We ran LAK on iridium disulphide (Pnma, No. 62) and found that its heat of formation is -0.49 eV per atom. In experiments on IrS2 (Pnma), the formation enthalpy is -33 kcal/mol, or -0.477 eV/atom (298 K).
When VCr$_4$Se$_8$ (P-3m1, No. 164) is calculated with PBEsol+DMFT, the maximum dynamically screened moment of a d shell in the paramagnetic state is 2.997 μB and the largest instantaneous d-electron local moment is 3.272 μB.
We ran PBEsol on Al$_3$CuNiCo (P3m1, No. 156) (-0.8% isotropic strain within the (11-20) plane) and found that its average volume per atom is 11.8 Å³/atom.
When CdNd$_6$Si$_2$S$_{14}$ (P3, No. 143) is calculated with r2SCAN, the splitting of the top two valence bands is 0.05 eV.
We ran r2SCAN+rVV10 with HSE06 band edges on P42/mnm GeO2(100) on I-43d Bi4Si3O12(110) and found that its valence band step from Bi$_4$Si$_3$O$_{12}$ to GeO$_2$ is -1.06 eV and its conduction band step from Bi$_4$Si$_3$O$_{12}$ to GeO$_2$ is -2.15 eV.
We ran r2SCAN on Hf$_5$B$_6$ (Cmmm, No. 65) and found that its closest B–B contact distance is 1.83 Å and its nearest-neighbour Hf–B distance is 2.48 Å.
When substitutional Sb on the Ge site (Sb$_\text{Ge}$) in ordered CaGe$_{0.5}$Si$_{0.5}$N$_2$ (I-4, No. 82) (in equilibrium with the host's decomposition products) is calculated with r2SCAN with HSE06 band edges (remark: further charges may be stable), the defect formation energy at the valence band maximum (q = +1) is 0.62 eV, the defect formation energy at the valence band maximum (q = 0) is 3.89 eV and the defect formation energy at the valence band maximum (q = -1) is 6.77 eV.
We ran r2SCAN on PuBi$_2$Li$_3$Se$_6$ (C2/m, No. 12) and found that its average volume per atom is 24.4 Å³/atom.
We ran OFR2 on a neutral Ag-on-V antisite in VAgAl2 (P4/mmm) (32-atom cell) and found that its density of states within about 0.4 eV of the Fermi energy is 0.430 states/eV per atom.
We ran HSE06 on Pd(001)/GaN(0001) contact with an interfacial H interstitial (1.42·10¹⁴ at./cm²) (remark: a coarse k-mesh; a lone dopant may differ; an idealized interface; the same calculation in r2SCAN failed its lab check on Si and Ge) and found that its change in electron barrier height upon doping is -0.03 eV.
We ran r2SCAN with the coupling to phonons on Sc3Ni2Si3 (Cmcm) and found that its Sommerfeld constant from r2SCAN with any spin-orbit coupling correction included is 6.76 mJ/(mol K²).
We ran HSE06+BSE on tetragonal zircon bismuth orthovanadate and found that its binding energy of the lowest zero-momentum exciton is 0.486 eV, its lowest bright exciton energy is 3.375 eV and its real part of the complex refractive index at 589 nm with excitonic effects is 2.446. Experiment gives BiVO4 (phase not stated) a refractive index of 2.45 (at 670 nm, mean index).
We ran HSE06 on SnAl$_2$Te (I-42d, No. 122) and found that its calculated minimum direct band gap is 1.72 eV and its calculated band gap with SOC is 1.46 eV.
When InBi2Te4 (R-3m) (R-3m order with 20% unlike pairs) is calculated with PET-OMat-S (machine-learned potential) (remark: doubtful: it includes the strain energy of another functional's geometry), the heat of formation is -0.21 eV per atom.
We ran r2SCAN on Y4Rh3Zn (Pmmm) and found that its number of 4d electrons per yttrium atom in filled states is 2.1, its normalized first moment of the occupied Y 4d projected density of states about E$_F$ is -2.26 eV, its number of 4d electrons per rhodium atom in filled states is 8.4, its normalized first moment of the occupied Rh 4d projected density of states about E$_F$ is -2.38 eV, its number of 3d electrons per zinc atom in filled states is 9.9 and its normalized first moment of the occupied Zn 3d projected density of states about E$_F$ is -7.42 eV.
When CuPd$_3$Y$_2$Si$_4$ (P-4m2, No. 115) is calculated with r2SCAN, the interband contribution to ε$_2$ at 3 eV is 9.0 and the interband contribution to ε$_2$ at 5 eV is 7.4.